First-principles data

compound, space group, case, theory, remark, result
triclinic MgGe2O5, P-1, lithium-for-magnesium substitution (Li(Mg)), DD-RSH-CAM, further charges may be stable, acceptor ionization energy (0/-) 2.50 eV; charge-state transition level (0/-) under the CBM 3.91 eV
orthorhombic Mg3B2O6, Pnnm, "chlorine-for-oxygen substitution (Cl(O)), Wyck. 8h, x/a = 0.2, y/b = 0.7, z/c = 0.36", r2SCAN with HSE06 band edges, -, charge-state transition level (+/-) referenced to the VBM 5.06 eV; charge-state transition level (+/-) under the CBM 2.20 eV
monoclinic LaY7O12 (lanthanum yttrium oxide), C2/c, magnesium-for-lanthanum substitution (Mg(La)), HSE06, -, charge-state transition level (+/-) referenced to the VBM 0.90 eV; charge-state transition level (+/-) under the CBM 4.67 eV
Li2Ti6O13, C2/m, "N on O's site, site 4i at 0.3 0 0.57", r2SCAN with HSE06 band edges, further charges may be stable, charge-state transition level (3+/-) referenced to the VBM 1.81 eV; charge-state transition level (3+/-) under the CBM 2.82 eV